| Formula | Symmetry | Theory | Result |
|---|---|---|---|
| C3TiW2 | I4/mmm, #139 | r²SCAN | volume of the conventional unit cell (12 atoms) 124.0 Å³; volume per atom 10.33 Å³ |
| Sc2CoSi2 | Pbam | r²SCAN | unit-cell volume (Z = 2) 157.9 Å³ |
| LiS4Ta2 | P-3m1, #164 | r2SCAN+rVV10 | unit cell volume 120.1 Å³; number of atoms in the cell 7; volume per atom 17.16 Å³ |
| Y2BiGaO7 | P-1 | r²SCAN | volume of the conventional unit cell (22 atoms) 287.5 Å³ |
| Ce3CmV4O16 | C222, #21 | r2SCAN+U | unit cell volume (48 atoms) 704.6 Å³; volume per atom 14.68 Å³ |
| LaMnO4Sr | I4mm, #107 | r2SCAN+U | volume of the unit cell (Z = 2) 189.0 Å³; volume per atom 13.50 Å³ |
| AgAlS2 (silver aluminum sulfide) | Pna21, #33 | PBEsol | cell volume V (16 atoms) 331.7 Å³ |
| AuCuF6K2 | I4/mmm, #139 | PBEsol | cell volume 304.4 Å³; number of formula units Z 2 |